DFT results

* monoclinic zirconia: DFT-PBEsol unit cell volume (Z = 4) 139.5 Å³
* CdZnS2 in P-4m2: DFT (r2SCAN) unit cell volume 89.38 Å³, number of atoms in the cell 4
* CoNb in P4/mmm: MACE-MPA-0 (machine-learned potential) unit cell volume (Z = 1) 28.55 Å³
* zinc blende cadmium oxide: MACE-MPA-0+D3(BJ) (machine-learned potential) unit cell volume (8 atoms) 133.4 Å³